Computed values

At the r²SCAN+rVV10 level, PbAc$_2$I$_2$ in R-3m, #166 shows a field gradient Vzz (Pb) of 1.52 ×10²¹ V/m², a field gradient's asymmetry (Pb) of 0.00, a field gradient Vzz (Ac) of 4.25 ×10²¹ V/m², a field gradient's asymmetry (Ac) of 0.00, a field gradient Vzz (I) of -3.71 ×10²¹ V/m² and a field gradient's asymmetry (I) of 0.00. According to r2SCAN meta-GGA, indium beta-alumina (InAl$_{11}$O$_{17}$) has a nearest neighbours (Al–O) of 1.71 Å and a nearest neighbours (In–O) of 2.91 Å. At the GGA-PBEsol level, In$_2$SnGeSe$_4$ in P2/m, #10 (remark: without LO-TO splitting) shows a highest zone-center phonon of 150 cm⁻¹. According to r²SCAN+rVV10, amorphous B$_{61}$N$_{17}$H$_{16}$Si$_6$ (density 2.294 g/cm³) (remark: a learned potential made the glass) has a Young's modulus of 242 GPa, a mean coordination of 4.79, a mean bond length of 1.735 Å, a formation energy of -0.181 eV/atom and a pressure of 3.2 GPa.